{"formula": "Rb2BaCdF6", "sg": "P21", "xc": "r²SCAN", "total magnetic moment per formula unit [μB]": 0.00}
{"formula": "CaCr3Ti4O12", "sg": "Im-3", "xc": "r²SCAN", "remark": "another spin order may be lower", "net magnetic moment [μB/formula unit]": 12.0}
{"formula": "YSn2TaN4", "sg": "P-3m1", "xc": "r2SCAN+rVV10", "total magnetic moment per formula unit [μB]": 0.00}
{"formula": "Li3UO4", "sg": "I4/mmm", "xc": "r²SCAN", "magnetic moment per formula unit [μB]": 0.00}